Simulation summary

Formula, Space group, Method, Remark, Result
CdZnLa2Cs2Te6, Amm2, PBEsol, -, cell volume 914.5 Å³; number of formula units Z 2
Be61La4Si6, P3, r2SCAN, -, cell volume V (Z = 1) 727.0 Å³
AlBNP, P-6m2, PBE+D3(BJ), -, volume of the conventional unit cell (4 atoms) 56.32 Å³
BaHfPb2O6, P4mm, r2SCAN, -, cell volume (Z = 1) 150.2 Å³
Ga3PtMg, I4mm, r2SCAN+SOC, -, cell volume V (Z = 2) 176.4 Å³
GdZn2, P6/mmm, PBE, -, cell volume (Z = 1) 62.49 Å³; volume per atom 20.83 Å³
ZnMgPd10, C2/m, PBEsol, -, unit-cell volume 349.0 Å³; number of formula units Z 2; volume per atom 14.54 Å³
LuSiO, R-3m, PBEsol, -, volume of the unit cell (hexagonal axes) 287.6 Å³; number of atoms in the cell 18; volume per atom 15.98 Å³
NbTlF8, Amm2, HSE06, -, unit-cell volume 279.3 Å³; number of formula units Z 2
Pt2SSe, P-4m2, r2SCAN, -, volume of the conventional unit cell 80.48 Å³; number of formula units Z 1
AlRhTa, Imma, r2SCAN, -, unit-cell volume (12 atoms) 181.4 Å³
V2Fe, P-3m1, PET-OMat-S (machine-learned potential), -, unit cell volume 72.95 Å³; number of formula units Z 2
VNbRb2S4, P-6m2, SevenNet-0 (machine-learned potential), -, unit-cell volume 169.4 Å³; number of atoms in the cell 8
8H-ZnS, P63mc, r2SCAN, -, unit cell volume (16 atoms) 313.1 Å³
dinickel boride (Ni2B), I4/mcm, AM05, -, unit cell volume (12 atoms) 101.5 Å³
Ta4NiTe4, P4/m, r2SCAN+rVV10, -, unit-cell volume 520.2 Å³; number of atoms in the cell 18; volume per atom 28.90 Å³
CdZnBa2, Imm2, r2SCAN, -, volume of the unit cell 274.6 Å³; number of formula units Z 2
AgGa, Pm-3m, PBEsol, -, unit cell volume 33.88 Å³; number of atoms in the cell 2
SbAsTe3, C2/m, r2SCAN+rVV10, -, conventional cell volume 629.0 Å³; number of atoms in the cell 20
Pd2Zr, I4/mmm, r2SCAN, -, cell volume (6 atoms) 103.1 Å³; volume per atom 17.18 Å³
AlInSrSe4, P4/nbm, r2SCAN+rVV10, -, cell volume V (14 atoms) 396.1 Å³
RbTe2O6, Fd-3m, r2SCAN, -, unit-cell volume (72 atoms) 1125 Å³; volume per atom 15.63 Å³
CuHfF6, R-3, SevenNet-0 (machine-learned potential), -, conventional cell volume (hexagonal axes) 365.0 Å³; number of formula units Z 3
As3S6I, P1, r2SCAN+D4, -, volume of the conventional unit cell 285.8 Å³; number of formula units Z 1; volume per atom 28.58 Å³
indium(III) arsenate (InAsO4), C2221, PBEsol, doubtful: it relaxed to a cell whose proportions differ from the given one's by over 8%, volume of the conventional unit cell (24 atoms) 362.0 Å³
TiTaVN3, C2, r2SCAN, -, volume of the unit cell (12 atoms) 116.6 Å³; volume per atom 9.714 Å³
C15H13BrO3S, P21, r2SCAN+rVV10, -, volume of the conventional unit cell 676.5 Å³; number of formula units Z 2; volume per atom 10.25 Å³
CaMg2Au4, I4/mmm, r2SCAN, -, unit cell volume 274.1 Å³; number of atoms in the cell 14
tetragonal β-bismuth(III) oxide, -, r2SCAN, -, unit cell volume (Z = 4) 346.7 Å³
Ca3CuAg3, C2/m, r2SCAN, -, unit cell volume 679.6 Å³; number of formula units Z 4
ZrCaP2, P-3m1, r2SCAN, -, unit-cell volume 87.76 Å³; number of formula units Z 1; volume per atom 21.94 Å³
SmScFe4Si4, Pma2, PBE, -, unit cell volume (20 atoms) 282.2 Å³; volume per atom 14.11 Å³